| Crystal | Symmetry | Theory | Result |
|---|---|---|---|
| bct Sn | I4/mmm, No. 139 | rVV10 | cell volume (2 atoms) 57.57 Å³ |
| 4H-Ge | - | PBE | unit cell volume 191.7 Å³; number of atoms in the cell 8 |
| ScBN2 | P3m1 | AM05 | conventional cell volume 39.96 Å³; number of atoms in the cell 4 |
| Fr2PtF5 | P4/mmm | r2SCAN | volume of the conventional unit cell 187.4 Å³; number of formula units Z 1 |
| Hf3TiN4 | Cmmm, No. 65 | HISS | unit cell volume 175.7 Å³; number of formula units Z 2 |
| Ag3Au2CuSn6 | R-3, No. 148 | r2SCAN | unit cell volume (hexagonal axes, 36 atoms) 808.2 Å³ |
| Nb20Co3Pt6Al | Pm, No. 6 | r2SCAN | cell volume V (30 atoms) 495.6 Å³; volume per atom 16.52 Å³ |
| C10H7N3S2 | P2_1/m, No. 11 | r²SCAN+rVV10 | unit cell volume 496.3 Å³; number of atoms in the cell 44; volume per atom 11.28 Å³ |
| Rb2PbGeCl6 | P1 | r²SCAN+rVV10 | volume of the unit cell 305.8 Å³; number of formula units Z 1 |
| ZnAg3 | Pm-3m, No. 221 | CHGNet 0.3.0 (machine-learned potential) | unit cell volume 68.82 Å³; number of formula units Z 1 |
| Ba4AsTe2Br | I4/mmm, No. 139 | r²SCAN+rVV10 | unit cell volume (16 atoms) 653.0 Å³ |
| CrHfCN | Cm, No. 8 | MACE-MPA-0 (machine-learned potential) | volume of the unit cell 79.98 Å³; number of formula units Z 2 |